WNi3Li4O8 (R-3m, no. 166) by PBE+U => volume of the conventional unit cell (hexagonal axes, Z = 3) 453.6 Å³
CoTiSr4O8 (Cmmm, no. 65) by r²SCAN => volume of the conventional unit cell (Z = 2) 366.0 Å³, volume per atom 13.07 Å³
Al2Mg6Ba (P4/mmm, no. 123) by OFR2 => unit cell volume (Z = 1) 220.5 Å³
In3BP2Sb2 (Pmm2, no. 25) by PET-MAD-S 1.6 (machine-learned potential) => cell volume V 205.1 Å³, number of atoms in the cell 8